First-principles data

ZnRh2O4(100)/Si(100) by r²SCAN+rVV10 → work of separation 3.85 J/m², shortest distance across 1.64 Å, interface dipole -0.0820 eV
CoSi2(111)/tetragonal PbTiO3(100) by r²SCAN+rVV10 (remark: this method failed a lab check: work of separation) → work of separation 1.44 J/m²
Bi4Se3(0001)/SrF2(111) by r²SCAN+rVV10 (remark: this method failed a lab check: work of separation) → work of separation 0.28 J/m²
BaF2(111)/Ge2Sb2Te5(0001) by r²SCAN+rVV10 → work of separation 0.298 J/m², shortest distance across 3.48 Å, interface dipole -0.214 eV
P63mc BeO(10-10) on Pnma Ca2Sn(001) by r²SCAN+rVV10 → work of separation 1.07 J/m², shortest distance across 2.29 Å, interface dipole 0.0210 eV
NbO2(121)/CsS(010) by r²SCAN+rVV10 → work of separation 1.12 J/m², shortest distance across 2.29 Å, interface dipole 1.62 eV
YInO3(10-10)/Cu2O(110) by r²SCAN+rVV10 → work of separation 1.60 J/m², shortest distance across 1.84 Å, interface dipole -0.54 eV
Mg(0001) on KMgF3(110) (cubic perovskite structure) by r²SCAN+rVV10 (remark: this method failed a lab check: a work of adhesion's change between two substrates) → work of separation 0.61 J/m², work of adhesion (at most twice the metal's surface energy) 0.61 J/m², contact angle 95 degrees
Th2N2Te(103)/InP(110) by r²SCAN+rVV10 → work of separation 0.920 J/m², shortest distance across 1.75 Å, interface dipole -1.25 eV
BAs(111)B/hexagonal BN(0001) by r²SCAN+rVV10 → work of separation 0.27 J/m², shortest distance across 3.48 Å
P42/mnm TaO2(100) on Pmmn Cu3Al(001) by r²SCAN+rVV10 → work of separation 1.14 J/m², shortest distance across 1.77 Å, contact potential 0.59 eV
Ti3AlC(110)/Ni2Si(001) by r²SCAN+rVV10 → work of separation 5.08 J/m², shortest distance across 2.39 Å, contact potential -1.25 eV
NbSi2(0001)/ThO2(111) by r²SCAN+rVV10 (remark: this method failed a lab check: work of separation) → work of separation 1.22 J/m²
MgF2(100)/rhombohedral Al2O3(01-12) by r²SCAN+rVV10 → work of separation 1.68 J/m², shortest distance across 1.75 Å, interface dipole 1.01 eV
TaN(11−20) (ε-TaN type) covered by TiN(001) by r²SCAN+rVV10 → work of separation 1.43 J/m², work of adhesion (at most twice the metal's surface energy) 1.43 J/m², contact angle 101 degrees, spacing 2.24 Å
La2O2S(01-11)/BaSrTi2O6(110) [perovskite (100)] by r²SCAN+rVV10 → work of separation 1.32 J/m², shortest distance across 1.87 Å, interface dipole -0.432 eV